## WB(001)/GaAs(110) interface
r²SCAN+rVV10 with HSE06 band edges results
remark: this method failed a lab check: a barrier's change between two metals on one substrate
electron barrier: 0.69 eV
hole barrier: 0.61 eV

## In(101)/NaCl(001)
r²SCAN+rVV10 with HSE06 band edges results
electron barrier: 2.73 eV

## Mo3Si(100)/AlF3(01-12) interface
r²SCAN+rVV10 with HSE06 band edges results
remark: this method failed a lab check: a barrier's change between two metals on one substrate
electron barrier: 2.08 eV
hole barrier: 8.66 eV

## Cr(110) on KCl(110) (rock salt structure)
r²SCAN+rVV10 with HSE06 band edges results
electron barrier: 1.66 eV

## Ni2In on AlP(110)
r²SCAN with HSE06 band edges results
remark: this method failed its lab check
electron barrier: 0.82 eV
hole barrier: 1.44 eV

## InP(001) covered by HfSi
r²SCAN with HSE06 band edges results
remark: this method failed a lab check: a barrier's change between two contacts on one III–V crystal; this method failed a lab check: a barrier's change between two nitrides or other such compounds on Si or Ge
electron barrier: 0.138 eV
hole barrier: 1.20 eV

## 1L h-BN/NbN(100) interface
r²SCAN+rVV10 with HSE06 band edges results
electron barrier: 1.265 eV
hole barrier: 4.356 eV

## c-BN(110) covered by Sc3Si5
r²SCAN with HSE06 band edges results
remark: this method failed its lab check
electron barrier: 2.70 eV
hole barrier: 3.09 eV

## Ge(001) covered by SrSi
r²SCAN with HSE06 band edges results
electron barrier: 0.48 eV
hole barrier: 0.17 eV

## TiSi(101)/Si(001) interface with W substituted for Ti, 1.69×10¹⁴ atoms/cm²
DFT (r2SCAN) results
remark: an idealized interface; this method failed its lab check
electron barrier: 0.36 eV
hole barrier: 0.42 eV

## IrO2(100)/Y3TaO7(100) interface
r²SCAN+rVV10 with HSE06 band edges results
remark: this method failed a lab check: a barrier's change between two metals on one substrate
electron barrier: 2.98 eV
hole barrier: 2.08 eV

## Pm-3m CoAl(110) on P-4m2 Ga2AsP(100) [zincblende (110)]
r²SCAN+rVV10 with HSE06 band edges results
remark: this method failed a lab check: a barrier's change between two metals on one substrate
electron barrier: 0.60 eV
hole barrier: 1.16 eV

## Rh(001)/anatase-structured TiO2(001)
r²SCAN+rVV10 with HSE06 band edges results
electron barrier: 0.65 eV
measured: Rh on TiO2 (rutile): Schottky barrier for electrons = 0.6 eV (n-type, in air)

## Ni3S2(01-12)/KCuO2(110) interface
r²SCAN+rVV10 with HSE06 band edges results
remark: this method failed a lab check: a barrier's change between two metals on one substrate
electron barrier: 0.542 eV
hole barrier: 2.40 eV

## YNi5 on AlGaN2(0001)
r²SCAN with HSE06 band edges results
remark: this method failed its lab check
electron barrier: 2.22 eV
hole barrier: 1.96 eV

## Hf on BAs(110)
r²SCAN with HSE06 band edges results
remark: this method failed a lab check: a barrier's change between two contacts on one III–V crystal; this method failed a lab check: a barrier's change between two nitrides or other such compounds on Si or Ge
electron barrier: 1.08 eV
hole barrier: 0.68 eV

## Si(001) covered by NiSi2, with segregated C
r²SCAN with HSE06 band edges results
remark: this method failed its lab check
electron barrier: 0.36 eV
hole barrier: 0.76 eV

## Si(110) covered by ZrH
r²SCAN with HSE06 band edges results
remark: this method failed its lab check
electron barrier: 0.37 eV
hole barrier: 0.75 eV

## CoPt3 on ZnO(000-1)
r²SCAN with HSE06 band edges results
remark: this method failed its lab check
electron barrier: 0.45 eV
hole barrier: 2.05 eV

## Au(110)/IrAs3(110) interface, fit 3
r²SCAN+rVV10 with HSE06 band edges results
remark: this method failed a lab check: a barrier's change between two metals on one substrate
electron barrier: 1.03 eV
hole barrier: -0.297 eV

## TiRu(110)/hexagonal MoTe2(0001) interface
r²SCAN+rVV10 with HSE06 band edges results
remark: this method failed a lab check: a barrier's change between two metals on one substrate
electron barrier: 0.31 eV
hole barrier: 0.90 eV

## Zn on CdZnTe2(110)
r²SCAN with HSE06 band edges results
remark: this method failed a lab check: a barrier's change between two contacts on one III–V crystal; this method failed a lab check: a barrier's change between two nitrides or other such compounds on Si or Ge
electron barrier: 0.68 eV
hole barrier: 0.80 eV

## Si(111) covered by CoSi2, with segregated C
r²SCAN with HSE06 band edges results
remark: this method failed its lab check
electron barrier: 0.44 eV
hole barrier: 0.68 eV

## Cu(111)/ZnGeP2(110) interface
r²SCAN+rVV10 with HSE06 band edges results
remark: this method failed a lab check: a barrier's change between two metals on one substrate
electron barrier: 1.02 eV
hole barrier: 0.845 eV

## Al(111)/Sm2O2S(01-11) interface
r²SCAN+rVV10 with HSE06 band edges results
remark: this method failed a lab check: a barrier's change between two metals on one substrate; 4f levels left out
electron barrier: 1.19 eV
hole barrier: 2.74 eV

## TiTc(100)/Mg3NF3(100) interface
r²SCAN+rVV10 with HSE06 band edges results
remark: this method failed a lab check: a barrier's change between two metals on one substrate
electron barrier: 1.90 eV
hole barrier: 3.58 eV

## hexagonal C(0001)/NiBr2(0001) interface
r²SCAN+rVV10 with HSE06 band edges results
remark: this method failed a lab check: a barrier's change between two metals on one substrate
electron barrier: 1.06 eV
hole barrier: 2.22 eV

## P4/mmm MnPd(101) on P42/m La2Pd2O5(110)
r²SCAN+rVV10 with HSE06 band edges results
remark: this method failed a lab check: a barrier's change between two metals on one substrate
electron barrier: 0.720 eV
hole barrier: 2.14 eV

## Si(110) covered by Ni3Si, with segregated P
r²SCAN with HSE06 band edges results
remark: this method failed its lab check
electron barrier: 0.32 eV
hole barrier: 0.80 eV

## Na on GaN(10-10)
r²SCAN with HSE06 band edges results
remark: this method failed its lab check
electron barrier: 0.84 eV
hole barrier: 2.31 eV

## a-Si0.7Al0.3O0.74N0.74/1L MoS2 gate stack
r²SCAN with hybrid band edges results
remark: a learned potential made the glass; this method failed its lab check
electron barrier: 2.565 eV

## CdZnTe2(001) covered by Na
r²SCAN with HSE06 band edges results
remark: this method failed a lab check: a barrier's change between two contacts on one III–V crystal; this method failed a lab check: a barrier's change between two nitrides or other such compounds on Si or Ge
electron barrier: 0.07 eV
hole barrier: 1.41 eV